At the PET-MAD-S 1.6 (machine-learned potential) level, InAl3P3Bi in P3m1, no. 156 (at p = 3 GPa) shows a lowest optical phonon at the zone centre (negative if imaginary) of 39.81 cm⁻¹.

According to r2SCAN, Y2Pt3CuAl4 in P-4m2 has a formation energy of -1.03 eV/atom.

At the r2SCAN+rVV10 level, C14H15Cl2N3Zn in P-1, no. 2 shows a mean Bader basin volume (N) of 13.1 Å³, a mean Bader basin volume (H) of 6.7 Å³, a mean Bader basin volume (Zn) of 12.1 Å³, a mean Bader basin volume (C) of 10.3 Å³ and a mean Bader basin volume (Cl) of 33.1 Å³.

According to r2SCAN, Cr3Rh7 in C2/m, no. 12 (remark: not the ground state) has a formation energy of -0.12 eV/atom.

According to r2SCAN, K2Li2HfTe4 in C2/m, no. 12 (remark: doubtful) has a hole mass (harmonic mean over directions) of 0.432 m_e.

At the r2SCAN with the coupling to phonons level, Pr4Ge2Cl3 in P-3m1, no. 164 shows a Sommerfeld coefficient γ in r2SCAN of 8.79 mJ/(mol K²).

At the r2SCAN level, Cu2CdSiSe3S in Cm, no. 8 (remark: without LO-TO splitting) shows a highest zone-center phonon of 461 cm-1.

According to HSE06, Na2CuCrF7 in Pnma, no. 62 has a computed least direct gap of 4.33 eV.

At the r2SCAN level, Nb2Fe3Ni in P63/mmc shows a computed band gap of 0.00 eV.

According to r2SCAN, EuNi5 in P6/mmm, no. 191 has a states at the Fermi level of 1.47 per eV per atom.

At the r2SCAN level, Ca4As2BrI in R-3m, no. 166 ([11-20], [1-100] shear strain component = +4.5%) shows a lowest optical phonon at the zone centre (negative if imaginary) of 40.02 cm⁻¹, a mean electronic relative permittivity of 5.466 and a long-wavelength refractive index (mean over directions) of 2.338.

At the r2SCAN level, Li5OsO6 in C2/m shows a hole mass (along b) of 3.0 m_e, a hole mass (at 7° from a) of 4.1 m_e and a hole mass (at 7° from the normal to the ab plane) of 20 m_e.

At the r2SCAN level, FeWN2 in P6_3/mmc, no. 194 shows a density of 11.3 g/cm³.

According to r2SCAN+rVV10, BaSrIr in P2_1/m, no. 11 has an exfoliation energy of 41.1 meV/Å², an exfoliation energy of 187 meV/atom, an exfoliation energy from a better stacking of 42.2 meV/Å², a layer states at Fermi level of 0.54 per eV per atom and a layer work function of 2.57 eV.

At the HSE06 level, AuTiF6 in C2/m shows a computed least direct gap of 3.12 eV and a computed band gap with spin-orbit coupling of 2.94 eV.

At the HISS level, Cu5AgSi in P4/mmm, no. 123 (remark: doubtful: it relaxed to a cell whose proportions differ from the given one's by over 8%) shows a lowest optical phonon at the zone centre (negative if imaginary) of 52.72 cm⁻¹.

According to r2SCAN, Sr2CaCu4O8 in Cmmm, no. 65 has a quadrupole coupling size (Ca) of 2.09 MHz and a highest NQR line (Ca) of 0.447 MHz.

According to r2SCAN+rVV10, β-gallia-type Al2O3 (100) with a Cu (111) overlayer has a spacing of 2.65 Å.

According to r2SCAN, the (100) surface of MgPd2Cu in Fm-3m (ending in half a plane of Pd over MgCu) has an outer atoms move out from slab middle (Pd) of -0.23 Å.

At the r2SCAN+rVV10 level, a self-trapped hole (STH) in MgHgSn2As4 in I-4, no. 82 (remark: no self-trapped carrier was found) shows a trapping energy of 0.00 eV.

At the r2SCAN level, ZrPt6Zn in P4/mmm shows a mean interband ε2 from 800 to 2500 nm of 31.

At the HSE06 level, antifluorite K2Te shows an electronic permittivity of 3.21, a refractive index of 1.79, a birefringence of 0.000, a reflectance below the gap of 0.080 and an electronic polarisability of 13.6 Å³ per formula unit.

At the HSE06 level, Ba3NbO6 in P1, no. 1 shows a computed band gap of 2.40 eV.

At the r2SCAN+rVV10 level, MgHg2Te3 in Cmc21 (at 300 K) shows a lattice thermal conductivity of 0.40 W/(m K), an isotopically pure lattice thermal conductivity of 0.41 W/(m K), a lattice thermal conductivity in 100 nm grains of 0.32 W/(m K), a lattice thermal diffusivity of 0.35 mm²/s, an isochoric heat capacity of 1.17 MJ/(m³ K) and a heat capacity weighted anharmonic linewidth percent of frequency of 7.6.